Simulation summary

With r²SCAN shifted to the HSE06 gap, we obtain for TlBa2PaO6 (space group C2/m) a n∞ of 2.07, an electronic contribution to the dielectric constant of 4.29, a refractive index at 589 nm of 2.13, a double refraction at long wavelengths of 0.025, an optical birefringence at 589 nm of 0.027 and an Abbe number Vd of 27.

With r²SCAN shifted to the HSE06 gap, we obtain for K5SbO5 (space group C2) a n∞ of 1.68, an electronic contribution to the dielectric constant of 2.81, a refractive index at 589 nm of 1.72, a double refraction at long wavelengths of 0.071, an optical birefringence at 589 nm of 0.084 and an Abbe number Vd of 22.

Calculations on Sr5Ga2As6 (space group Pbam) with r²SCAN+rVV10 shifted to the HSE06 gap yield a n∞ of 3.15, an electronic contribution to the dielectric constant of 9.94, a refractive index at 589 nm of 3.74, a double refraction at long wavelengths of 0.228, an optical birefringence at 589 nm of 0.439 and an E_onset (direct absorption, α = 1/μm) of 1.21 eV.

When Al2CO (hexagonal, P63mc) is measured, the refractive index is 2.11 (at 589 nm, in the basal plane). Calculations on aluminum monoxycarbide (space group R-3m) with r²SCAN shifted to the HSE06 gap yield a n∞ of 2.30, an electronic contribution to the dielectric constant of 5.28, a refractive index at 589 nm of 2.37, a double refraction at long wavelengths of 0.014, an optical birefringence at 589 nm of 0.023 and an E_onset (direct absorption, α = 1/μm) of 3.99 eV.